First-principles data

formula, space group, case, method, remark, formation energy with Fermi level in mid gap [eV]
θ-aluminum trifluoride, -, "Al interstitial (Al_i), in the growth that favours it most", r²SCAN with HSE06 band edges, -, 1.98
Ca2SnO4 (dicalcium stannate), Imma, "substitutional Al impurity at the Sn site (Al_Sn), in the growth that favours it most", r²SCAN with HSE06 band edges, further charges may be stable, 1.56
SnIn2ZnP4, I-42m, "substitutional Fe impurity at the Sn site (Fe_Sn), in the growth that favours it most", r²SCAN with HSE06 band edges, -, 1.63
BaSb2Se4, P2_1/c, "Sb-on-Se antisite defect (Sb_Se), site 4e at 0.4 0.08 0.4, in the growth that favours it most", r²SCAN+rVV10 with HSE06 band edges, further charges may be stable, 1.02